With r2SCAN, we obtain for Sr2IrZn (space group Amm2) a unit cell volume (Z = 2) of 222.5 Å³.
With PBEsol, we obtain for rock-salt SnSe (space group Fm$\bar{3}$m) a unit cell volume of 210.4 Å³ and a number of formula units Z of 4.
With r2SCAN, we obtain for LaAg$_2$Cd$_2$ (space group I4/mmm) a unit cell volume of 242.1 Å³ and a number of formula units Z of 2.
With MS-B86bl, we obtain for TiC (space group P63/mmc) a unit cell volume (Z = 2) of 43.36 Å³ and a volume per atom of 10.84 Å³.
With PET-MAD-S 1.6 (machine-learned potential), we obtain for CaBeSbH (space group P3m1) a unit cell volume of 69.23 Å³, a number of formula units Z of 1 and a volume per atom of 17.31 Å³.
With MACE-MPA-0 (machine-learned potential), we obtain for Fe$_7$InCN (space group P4$_2$/mmc) a unit cell volume of 224.2 Å³ and a number of atoms in the cell of 20.
With PBEsol, we obtain for Mg$_6$InSn (space group P$\bar{6}$m2) a unit cell volume of 176.7 Å³ and a number of atoms in the cell of 8.
With r2SCAN, we obtain for Sc$_2$Zr$_9$TiB$_{24}$ (space group P6/mmm) a unit cell volume of 363.6 Å³ and a number of formula units Z of 1.